Computed values

MgGa2SiN4 (I-42m, #121)
functional: GW (G0W0 from r2SCAN)
calculated band-gap energy: 4.57 eV

amorphous Ti64B30W6
functional: r2SCAN meta-GGA
remark: a learned potential made the glass
ρ: 5.519 g cm⁻³
⟨CN⟩: 11.657
avg. bond length: 2.665 Å
energy of formation: -0.266 eV atom⁻¹

SrNi2SnSb (P4/nmm, #129)
functional: r2SCAN meta-GGA
principal EFG component V_zz at the Sr site: 1.52 ×10²¹ V/m²
asymmetry parameter of the electric field gradient at Sr: 0.00
magnitude of the Sr quadrupole coupling constant: 11.2 MHz
highest-frequency Sr NQR line: 1.87 MHz
principal EFG component V_zz at the Sn site: -13.1 ×10²¹ V/m²
asymmetry parameter of the electric field gradient at Sn: 0.00

ScNbPt6 (P4/mmm, #123)
functional: r2SCAN meta-GGA
unscreened free-electron (Drude) plasma energy: 2.07 eV
unscreened plasma energy (minimum over polarisation directions): 1.91 eV
lowest-energy plasmon: 12.39 eV
total solar absorptance of an opaque surface: 41 %
fraction of daylight transmitted by a 10-nm-thick film: 9 %
bandwidth of hyperbolic dispersion: 0.00 eV

L12 Pt3Al, (110) plane strained biaxially by -1.6%
functional: vdW-DF3-opt2
volume per atom: 14.6 Å³/atom

ZnBeS2 (Pna21), at 300 K
functional: r2SCAN meta-GGA
phonon thermal conductivity (κ_ph): 19 W/(m K)
phonon thermal conductivity of the isotopically pure crystal: 19 W/(m K)
phonon thermal conductivity for a grain size of 100 nm: 5.7 W/(m K)
lattice thermal diffusivity α_L: 9.3 mm²/s
ρc_v: 2.02 MJ/(m³ K)
specific-heat-weighted anharmonic phonon linewidth in percent of frequency: 0.69

C2H8Cl3MnN (P21/c, #14)
functional: r2SCAN+rVV10
average partial charge on nitrogen by Bader partitioning: -1.10 e
average partial charge on hydrogen by Bader partitioning: 0.18 e
average partial charge on manganese by Bader partitioning: 1.42 e
average partial charge on carbon by Bader partitioning: 0.26 e
average partial charge on chlorine by Bader partitioning: -0.75 e

V-phase Ti4Ni4Si7
functional: r2SCAN meta-GGA
ΔE_f: -0.72 eV atom⁻¹